Computed values

1. YRuIn2 (Cmcm): DFT (r2SCAN) L* (CIELAB colour) 76, a* (CIELAB colour) 1, color parameter b* -6, C* value in CIELAB color space 6
2. B-V2O5: DFT (r2SCAN) modulus of rigidity 64.7 GPa, Young's modulus (Y) 167 GPa, Poisson's ratio 0.29, D_calc 4.23 g/cm3, bulk modulus B 123 GPa, universal anisotropic index 0.91; vs experiment: V2O5 (Pmmn): bulk modulus 50 GPa; V2O5 (orthorhombic, Pmmn): density 3.35 g/cm³ (theoretical density)
3. Sr2FeMoO6 (P4/mmm), P4/mmm order with 67% unlike pairs: DFT (r2SCAN) (remark: doubtful) average DOS within approximately ±0.4 eV of the Fermi level 0.197 states/eV per atom, spin polarisation of the electronic states near the Fermi level -64.69 %, largest local spin magnetic moment μ_spin 4.011 μB, energy relative to the Fm-3m ordering 38.57 meV atom⁻¹
4. HfZrCu2Ga2 (P-6m2): DFT (r2SCAN) absorptive part of the interband relative permittivity at 0.5 eV 29, absorptive part of the interband relative permittivity at 0.75 eV 37, absorptive part of the interband relative permittivity at 1 eV 21, absorptive part of the interband relative permittivity at 1.25 eV 28, absorptive part of the interband relative permittivity at 1.5 eV 35, absorptive part of the interband relative permittivity at 2 eV 18
5. PtGe2 (P-1), neutral platinum on the germanium site (Pt_Ge) (site 1 of 2), 36-atom cell: DFT-PBEsol average DOS within approximately ±0.4 eV of the Fermi level 0.397 states/eV per atom
6. La4SnBi2 (I-42d), (1 0 1) surface plane, terminated by a half-occupied layer of Bi, with La and Bi beneath: r2SCAN+rVV10 mean surface energy γ 0.96 J m-2, mean tensile surface stress averaged over in-plane directions 0.4 N/m
7. Sr2Bi2O2S3 (C2/m), free carriers (electrons): HSE06+SOC thermoelectric power (TEP) at 300 K with doping of 1e+18 per cubic centimetre -527 μV K⁻¹, thermoelectric power (TEP) at 300 K with doping of 1e+19 per cubic centimetre -332 μV K⁻¹, thermoelectric power (TEP) at 300 K with doping of 1e+20 per cubic centimetre -163 μV K⁻¹, thermoelectric power (TEP) at 300 K with doping of 1e+21 per cubic centimetre -32 μV K⁻¹
8. Y5In3S (P63/mcm): DFT (r2SCAN) indium electric field gradient (Vzz) 15.3 ×10²¹ V/m², In quadrupolar asymmetry parameter ηQ 0.31, abs(CQ) for In 286 MHz, frequency of the uppermost In NQR line 47.4 MHz, sulfur electric field gradient (Vzz) -1.68 ×10²¹ V/m², S quadrupolar asymmetry parameter ηQ 0.00
9. Hf4Pd (I4/mmm), (1 1 0) surface plane, 4.5 Å film: DFT (r2SCAN) γ_surf 1.70 J m-2
10. ScTaFeCo (F-43m): DFT (r2SCAN) Sc spin moment magnitude (with SOC) 0.26 μB, Ta spin moment magnitude (with SOC) 0.38 μB, Fe spin moment magnitude (with SOC) 1.20 μB, Co spin moment magnitude (with SOC) 1.22 μB, total spin magnetic moment with spin-orbit coupling 1.12 μB per formula unit
11. GdYH2O2 (P4/nmm): DFT (r2SCAN) MFP below which phonons contribute 50% of κ_lat at 300 K (r²SCAN, BTE) 128.2 nm, r2SCAN BTE 4ph share of heat-carrying phonon scattering at T = 300 K 3.2 %
12. PbFe3(CO3)4 (C2): r2SCAN+U lead electric field gradient (Vzz) -9.58 ×10²¹ V/m², Pb quadrupolar asymmetry parameter ηQ 0.01
13. Ti2CuGa3 (Fmmm): DFT (r2SCAN) 4p-projected electron count per Ga site in the occupied bands 2.5, centroid of the occupied Ga 4p PDOS (EF = 0) -3.76 eV
14. Cs2LiAlCl6 (P-3m1): BSE on r2SCAN linear dichroism at the Li 1s absorption edge 2.20 Mb, Bethe-Salpeter exciton binding energy Eb of the first Li 1s absorption peak 0.1 eV
15. SrMg2Ir4Si4 (I-42m), silicon-site germanium (Ge_Si), 1 in 12: DFT-PBEsol average DOS within approximately ±0.4 eV of the Fermi level 0.382 states/eV per atom
16. BaSe2 (I4/mcm): r2SCAN+rVV10 heat of formation -1.63 eV/atom
17. ZrSn2PtSe8 (P2/m): HSE06+D3 mean atomic volume 25.8 Å³/atom
18. molybdenite (MoS2) (P63/mmc), vacancy-hydrogen pair (V_Mo–H_i): hybrid DFT (HSE06) (remark: v_Mo–H_i(-3) may not be converged) transition level ε(2−/3−) measured from the VBM 1.40 eV, transition level ε(2−/3−) measured down from the CBM 0.04 eV
19. LiNdP4O12 (C2/c): DFT (r2SCAN) heat of formation -2.66 eV/atom
20. Sr2Zn3In6 (P-62m): DFT (r2SCAN) mean atoms-in-molecules (AIM) basin volume for Sr 21.1 Å^3, mean atoms-in-molecules (AIM) basin volume for Zn 22.4 Å^3, mean atoms-in-molecules (AIM) basin volume for In 28.2 Å^3
21. La2NiAl4Si2 (I4/mmm): DFT-PBEsol mean atomic volume 19.2 Å³/atom
22. Ti2CrGe2 (P4/mbm): DFT (r2SCAN) titanium electric field gradient (Vzz) 1.69 ×10²¹ V/m², Ti quadrupolar asymmetry parameter ηQ 0.11, abs(CQ) for Ti 10.1 MHz, frequency of the uppermost Ti NQR line 2.16 MHz, chromium electric field gradient (Vzz) -1.46 ×10²¹ V/m², Cr quadrupolar asymmetry parameter ηQ 0.00
23. Cs2PdI2Br4 (I4/mmm), at 300 K: r2SCAN+rVV10 lattice contribution to the thermal conductivity along a within one grain of size 100 nm 0.41 W/m·K, b-axis lattice thermal conductivity of a single 100 nm grain 0.41 W/m·K, κL along c in a single 100 nm grain 0.46 W/m·K
24. Sr2Pd3 (Immm): DFT (r2SCAN) product of resistivity and electron mean free path along the least favourable axis 43.6 ×10⁻¹⁶ Ω m²